{"formula": "cubic KAg", "sg": "Pm-3m", "xc": "DFT (PBE)", "magnetic moment per formula unit [μB]": 0.00}
{"formula": "orthorhombic Cd2SbBF4", "sg": "P2_12_12_1", "xc": "r2SCAN+rVV10", "total magnetic moment per formula unit [μB]": 0.00}